First-principles data

HfTiFe4Al2 (P4/mmm) (1 + 1 superlattice) was studied in AM05, where its magnetic moment equals 0.23 μB per atom. trigonal Sc9Al3N2 (P-3m1, no. 164) was studied in r2SCAN, where its magnetic moment equals 0.13 μB per atom.